Calculated properties

According to r2SCAN, GeSnSTe (space group R3m) has a cell volume (hexagonal axes) of 643.0 Å³, a number of formula units Z of 6 and a volume per atom of 26.79 Å³.

At the PET-OMAD-S (machine-learned potential) level, NaBiS2 (space group Fdd2) shows a cell volume (32 atoms) of 741.9 Å³ and a volume per atom of 23.18 Å³.

According to PBE, Sc5AlN6 (space group C2/m) has a cell volume of 265.5 Å³ and a number of formula units Z of 2.

According to r²SCAN+rVV10, Cs2Au2P2S6 (space group C2/m) has a cell volume (Z = 2) of 649.4 Å³ and a volume per atom of 27.06 Å³.